Calculated properties

At the GGA-PBEsol level, body-centered cubic metallic lithium (at a pressure of 3 GPa) (remark: doubtful) shows an average linear CTE at 300 K of 20.26 ppm/K and a Grüneisen parameter at 300 K of 0.661. Experimentally, Li (bcc, Im-3m) at ambient pressure has a linear thermal expansion coefficient of 45 10⁻⁶/K (295 K) and a Grüneisen parameter of 0.9.